First-principles data

IrPTe (#198) / r2SCAN / harmonic average of the effective mass of holes over crystal directions: 0.349 mₑ
Pb₃Sc₂O₆ (#139) / mBJ / harmonic average of the effective mass of holes over crystal directions: 1.205 mₑ
Al₃B₄N₇ (#160), +1% [112̄0] uniaxial strain / PBEsol / harmonic average of the effective mass of holes over crystal directions: 1.023 mₑ / strain energy per atom: 0.923 meV per atom / applied uniaxial stress (σ > 0 for tension): 3.917 GPa
Ba₃Ga₄O₉ (#166) / PBEsol (remark: doubtful) / harmonic average of the effective mass of holes over crystal directions: 1.482 mₑ
Cd₆BeS₇ (#160) / r2SCAN / harmonic average of the effective mass of holes over crystal directions: 0.486 mₑ / arithmetic mean of the Voigt and Reuss shear moduli: 12.02 GPa / VRH-averaged elastic modulus E: 33.88 GPa / C11: 73.53 GPa / C12: 58.90 GPa
BaLi₂HfSe₄ (#121) / PBEsol / harmonic average of the effective mass of holes over crystal directions: 0.744 mₑ / arithmetic mean of the Voigt and Reuss shear moduli: 13.23 GPa / VRH-averaged elastic modulus E: 35.16 GPa / Voigt-Reuss-Hill Poisson ratio ν_VRH: 0.329 / vL (polycrystal): 3.182 km s⁻¹
Ca₂TiSnO₆ (#225) / mBEEF (remark: doubtful) / harmonic average of the effective mass of holes over crystal directions: 1.178 mₑ
Mg3Zn3Se4Te2 (P3m1) / AM05 / harmonic average of the effective mass of holes over crystal directions: 0.297 mₑ
Li₄NCl (#166), under biaxial strain of +1% in the (0001) plane, other dimensions fixed / PBEsol (remark: doubtful) / harmonic average of the effective mass of holes over crystal directions: 0.960 mₑ
Fr₂AsOF₅ (#107), at a pressure of 3 GPa / PBEsol (remark: doubtful) / harmonic average of the effective mass of holes over crystal directions: 1.806 mₑ
C₁₄H₈S₂ (#14), at the lattice parameters of C₁₄H₈Se₂ / rVV10 / harmonic average of the effective mass of holes over crystal directions: 2.669 mₑ / arithmetic mean of the Voigt and Reuss shear moduli: 3.35 GPa / VRH-averaged elastic modulus E: 8.80 GPa / Voigt-Reuss-Hill Poisson ratio ν_VRH: 0.313
HgGaBr₄ (#2) / TASK / harmonic average of the effective mass of holes over crystal directions: 1.800 mₑ
wurtz-stannite AgCd₂GaS₄, -1.5% equibiaxial strain in (001) / r2SCAN / harmonic average of the effective mass of holes over crystal directions: 0.515 mₑ / strain energy per atom: 3.610 meV per atom / mean in-plane stress (negative in compression): -1.519 GPa
SiCl3 (R-3), +2.25% shear strain between [1-100] and [11-20] / rev-vdW-DF2 (remark: doubtful) / harmonic average of the effective mass of holes over crystal directions: 2.379 mₑ
CaSc2TiO6 (R3) / PBEsol / harmonic average of the effective mass of holes over crystal directions: 1.978 mₑ / arithmetic mean of the Voigt and Reuss shear moduli: 72.78 GPa / VRH-averaged elastic modulus E: 190.8 GPa / C11: 295.9 GPa / C12: 146.6 GPa
BaSiO₃ (barium metasilicate) (#221), at the lattice parameters of SrSiO₃ / LDA / harmonic average of the effective mass of holes over crystal directions: 0.662 mₑ
Li₂SeO₄ (lithium selenate) (#91) / SOGGA (remark: doubtful) / harmonic average of the effective mass of holes over crystal directions: 2.902 mₑ
Sc5In2N7 (C2/m), C2/m order with 38% unlike pairs / PBEsol / harmonic average of the effective mass of holes over crystal directions: 0.851 mₑ
Hg₃Se₂Te (#44) / rMGGAC (remark: doubtful: the gap is so narrow that the bands may be inverted) / harmonic average of the effective mass of holes over crystal directions: 0.073 mₑ
NaCl (common salt) (#160), +3% equibiaxial strain in (112̄0) / TASK (remark: doubtful) / harmonic average of the effective mass of holes over crystal directions: 3.737 mₑ
ZrSn₂SSe₅ (#156) / r2SCAN+rVV10 / harmonic average of the effective mass of holes over crystal directions: 0.829 mₑ
ordered ZrSe₂.₅S₀.₅ (#6) / r2SCAN+D3(BJ) / harmonic average of the effective mass of holes over crystal directions: 0.462 mₑ
Li₂PtO₃ (lithium platinate) (#12) / HISS (remark: doubtful) / harmonic average of the effective mass of holes over crystal directions: 1.780 mₑ
Na3InI2Cl4 (P-1) / PBEsol (remark: doubtful) / harmonic average of the effective mass of holes over crystal directions: 4.020 mₑ
In2Al2PSb3 (Pmm2) / MS1 / harmonic average of the effective mass of holes over crystal directions: 0.320 mₑ
Ga₅Al₃Te₃Se₅ (#156), at a pressure of 2 GPa / GLLB-SC / harmonic average of the effective mass of holes over crystal directions: 0.306 mₑ
Au₂Mo₂O₇ (#2) / PBEsol / harmonic average of the effective mass of holes over crystal directions: 2.091 mₑ / arithmetic mean of the Voigt and Reuss shear moduli: 12.21 GPa / VRH-averaged elastic modulus E: 32.52 GPa / Voigt-Reuss-Hill Poisson ratio ν_VRH: 0.332 / vL (polycrystal): 2.640 km s⁻¹
Ba₄As₂Se (#227) / PBEsol (remark: doubtful) / harmonic average of the effective mass of holes over crystal directions: 1.456 mₑ
MgBi₄O₈ (#2) / PBEsol / harmonic average of the effective mass of holes over crystal directions: 1.157 mₑ / arithmetic mean of the Voigt and Reuss shear moduli: 41.78 GPa / VRH-averaged elastic modulus E: 108.0 GPa / Voigt-Reuss-Hill Poisson ratio ν_VRH: 0.293 / vL (polycrystal): 4.133 km s⁻¹
C4HN5 (P21/c), +2.4% biaxial strain in the (010) plane, other dimensions held / rVV10 (remark: doubtful) / harmonic average of the effective mass of holes over crystal directions: 6.765 mₑ
C₂₀H₂₈O₄ (#2) / TM (remark: doubtful) / harmonic average of the effective mass of holes over crystal directions: 5.714 mₑ
Li₂RaGeSe₄ (#121) / r2SCAN / harmonic average of the effective mass of holes over crystal directions: 0.854 mₑ